Computed values

r²SCAN+rVV10 with HSE06 band edges predicts that As on Se's site in Ga2TeSe4 (space group I4/m) has an ε(0/-) − Ev of 0.47 eV and an Ec − ε(0/-) of 1.73 eV.

PBE0 predicts that Ca on Hf's site next to Sr on Hf's site in monoclinic HfO2 (space group P21/c) (remark: the host may rearrange around Ca_Hf–Sr_Hf(-2)) has an ε(2-/4-) − Ev of 2.58 eV.

r²SCAN with HSE06 band edges gives a N-on-O substitution in scheelite-type BaMoO4 (space group I4_1/a, tetragonal) an ε(3+/2+) − Ev of 1.17 eV, an Ec − ε(3+/2+) of 4.41 eV, an ε(0/-) − Ev of 2.55 eV and an Ec − ε(0/-) of 3.03 eV.

r²SCAN+rVV10 with HSE06 band edges gives a N-on-Te substitution in Y2TeSe2 (space group Immm, orthorhombic) (remark: further charges may be stable) an ε(0/-) − Ev of 0.31 eV and an Ec − ε(0/-) of 1.82 eV.